Simulation summary

1. (NO2)RuF6 (No. 65): r²SCAN+rVV10 energy above hull 0.0 meV/atom, cohesive energy 3.72 eV/atom, density 3.48 g/cm³
2. SrNp2F12 (No. 140): r2SCAN energy above hull 2 meV/atom, cohesive energy 5.15 eV/atom, density 5.40 g/cm³, formation energy with spin-orbit coupling -3.765 eV/atom
3. Y(OH)2F (No. 11): r2SCAN energy above hull 0.0 meV/atom, cohesive energy 5.21 eV/atom, density 4.10 g/cm³
4. RbFeTaSe3 (No. 11): r2SCAN energy above hull 43 meV/atom, cohesive energy 4.44 eV/atom, density 6.37 g/cm³, formation energy with spin-orbit coupling -0.946 eV/atom
5. Cu2MgF6 (No. 58): r2SCAN energy above hull 51 meV/atom, cohesive energy 4.09 eV/atom, density 4.13 g/cm³
6. CuVO(SeO3)2 (No. 14): r²SCAN+rVV10 energy above hull 15 meV/atom, cohesive energy 4.45 eV/atom, density 4.45 g/cm³
7. Rb2ZrSi2O7 (No. 11): r2SCAN energy above hull 0.0 meV/atom, cohesive energy 6.08 eV/atom, density 4.05 g/cm³; vs measured: Rb2ZrSi2O7 (phase not stated): density = 3.84 g/cm³
8. BaSbAsO6 (No. 149): r2SCAN energy above hull 17 meV/atom, cohesive energy 4.70 eV/atom, density 5.40 g/cm³, formation energy with spin-orbit coupling -1.973 eV/atom
9. C5H10 (P21/c): r²SCAN+rVV10 energy above hull 54 meV/atom, cohesive energy 4.29 eV/atom, density 1.07 g/cm³
10. AgFe2Br6Cl2 (P-1): r²SCAN+U+rVV10 energy above hull 85 meV/atom, density 3.69 g/cm³
11. C15H14O2S (P-1): r²SCAN+rVV10 energy above hull 173 meV/atom, cohesive energy 5.04 eV/atom, density 1.43 g/cm³
12. C15H14BrN3O2S (No. 2): r²SCAN+rVV10 energy above hull 284 meV/atom, cohesive energy 4.89 eV/atom, density 1.69 g/cm³
13. CaGa2Br4 (No. 12): r²SCAN+rVV10 energy above hull 103 meV/atom, cohesive energy 3.27 eV/atom, density 4.02 g/cm³
14. LiBeAs (P4/nmm): r2SCAN energy above hull 0.0 meV/atom, cohesive energy 3.33 eV/atom, density 3.49 g/cm³; vs measured: density = 3.41 g/cm³ (ZrSiS type, single crystal)
15. B1 KF: r2SCAN energy above hull 0.0 meV/atom, cohesive energy 3.79 eV/atom, density 2.57 g/cm³; vs measured: cohesive energy = 174 kcal/mol, or 3.77 eV per atom, density = 2.48 g/cm³ (NaCl type, 293 K)
16. Rb2TlAs (No. 11): r²SCAN+rVV10 energy above hull 0.0 meV/atom, cohesive energy 2.19 eV/atom, density 4.84 g/cm³, formation energy with spin-orbit coupling -0.431 eV/atom